Formula	Space group	System	Method	Remark	Result
Co3FeMn4	Im-3m, cubic	-	r2SCAN	doubtful; without LO-TO splitting	maximum zone-center phonon frequency (no LO-TO splitting) 318 cm^-1
Se5SnY5	C2/m, monoclinic	-	r2SCAN+rVV10	-	stiffness coefficient c46 -0.8 GPa
Ni3P(110) deposited on BaMg2Bi2(0001)	-	-	r2SCAN+rVV10	this method failed a lab check: work of separation	work of separation 1.47 J/m²
Ta2Co6B	Fm-3m	-	r2SCAN	-	cell volume per atom 11.1 A^3/atom
dichromium carbide (Cr2C)	Pbcn, orthorhombic	-	r2SCAN	-	cell volume per atom 10.6 A^3/atom
ordered Mg0.2Zn0.8Se0.4Te0.6	R3m, rhombohedral	-	r2SCAN	-	density ρ 5.063 g/cc; average nearest-neighbor distance 2.558 Å; a 4.238 Å; unit cell dimension c 52.30 Å; mean bond length between the Zn site and its 4 nearest neighbours 2.575 Å
Ag2ScInS4	P2221	2 + 2 superlattice	HSE06	-	calculated E_gap 2.43 eV
Mo2GaC	R3m	(11-20) surface, 9.0 Å film	r2SCAN	-	work function φ 4.04 eV
C13H11N7O3	P2/c, monoclinic	-	r2SCAN+rVV10 shifted to the HSE06 gap	-	optical absorption edge at 1 μm⁻¹ (direct transitions only) 3.23 eV; calculated absorption onset energy minus bandgap 0.03 eV; optical absorption edge at 10 μm⁻¹ (direct transitions only) 3.91 eV; α at 589 nm (direct transitions only) 0.00 per μm; photovoltaic efficiency limit of a 0.5 μm film from direct optical transitions 1.8 %
bcc W(110) deposited on SnS2(0001)	-	-	r2SCAN+rVV10	-	minimum interfacial distance 2.26 Å; interfacial dipole shift -0.88 eV
ordered Cd0.8Zn0.2S(11-20) surface	R3m, rhombohedral	Cd4ZnS5-terminated, with Cd4ZnS5 beneath, from the bulk band edges	r2SCAN	-	VBM depth below vacuum 6.14 eV
V6SiC3	P21/m	-	PBEsol	-	compression modulus 248 GPa
In2AlMoO6	R3	-	r2SCAN+U	-	calculated electronic band gap Eg in the nonpolar reference state 1.41 eV
CLaMoSi2W	Pmmm, orthorhombic	-	r2SCAN	-	stiffness coefficient c11 419 GPa; stiffness coefficient c12 90.4 GPa; stiffness coefficient c13 83.5 GPa; stiffness coefficient c22 404 GPa; stiffness coefficient c23 84.1 GPa; stiffness coefficient c33 300 GPa
InPd7	I4/mmm, tetragonal	-4.5% uniaxial strain along [001]	MACE-MPA-0 (machine-learned potential)	-	E_strained − E_unstrained 4.903 meV atom⁻¹; σ_uniaxial (tensile > 0) -1.885 GPa
ZrAg9	C2/m	-	r2SCAN	-	interband ε2 at 3 eV 8.2; interband ε2 at 5 eV 5.4